Calculated properties

formula & space group & theory & result \\
\hline
Ni3Co4 & I4/mmm & PBEsol & conventional cell volume (14 atoms) 147.6 Å³ \\
TaPtCu4 & F-43m & EAM (force field) & conventional cell volume (24 atoms) 307.0 Å³ \\
NbMo5Pt2 & P-4m2 & r2SCAN & conventional cell volume 126.2 Å³; number of formula units Z 1 \\
Cr2ZrTe4 & C2/m & PBE & conventional cell volume (Z = 2) 367.9 Å³ \\
Al2V3O6 & C2/m & r2SCAN+U & conventional cell volume 211.4 Å³; number of atoms in the cell 22; volume per atom 9.610 Å³ \\
B2 MgY & - & PBEsol & conventional cell volume (Z = 1) 53.12 Å³; volume per atom 26.56 Å³ \\
Sr7Bi3O2 & I4/mmm & r2SCAN+rVV10 & conventional cell volume (Z = 2) 711.1 Å³ \\
InPbIO6 & P312 & PBEsol & conventional cell volume (9 atoms) 133.9 Å³; volume per atom 14.87 Å³ \\